Compound	Space group	System	Functional	Theoretical VBM–CBM gap [eV]	experiment
Sn$_2$NiSr	R$\bar{3}$m, No. 166	-	r2SCAN	0.0	-
rock-salt SnTe	Fm-3m	-2.4% uniaxial strain along [001]	HSE12	0.2	unstrained SnTe (Fm-3m): band gap 0.3 eV (0 K)
Sn2PtS5Se	Cm	-	HISS	2.2	-
NiZrSi (11$\bar{2}$0) surface	P6$_3$mc, No. 186	8.0 Å film	HSE12s	0.0	-